crystal; space group; functional; remark; net magnetic moment per formula unit [μB]
orthorhombic CuNiIr; Fmm2; LDA; "doubtful; another spin order may be lower"; 0.66
trigonal Ta2NiBa3O9; P-3m1; TPSS; other calculations of this phase find no net moment; 2.03
rhombohedral InCdAsS; R3m; r2SCAN; -; 0.00
orthorhombic ZrScSi3; Pmmn; r2SCAN; -; 0.00
orthorhombic SnRb2O2; P212121; r2SCAN+rVV10; -; 0.00
cubic Be7B3; Im-3m; r2SCAN; -; 0.00
orthorhombic Ga2CaS4; Fddd; r2SCANh; -; 0.00
tetragonal Pb2Ca3Sr; I-42d; r2SCAN; -; 0.00
triclinic Sn3In4O12; P-1; r2SCAN; -; 0.00
orthorhombic Mn2HgO4; Fddd; r2SCAN; -; 0.00
trigonal BiTeI; P-3m1; rev-vdW-DF2; -; 0.00
Sr2Pd6Cu; R-3m; r2SCAN; -; 0.00
trigonal Ta2MgSr3O9; P-3m1; r2SCAN; -; 0.00
trigonal CrK2O4; P-3m1; r2SCAN; -; 0.00
tetragonal Mn2ErGe2; I4/mmm; HSEsol; other calculations of this phase find no net moment; 10.03
cubic Mg6PN3; Ia-3; r2SCAN; -; 0.00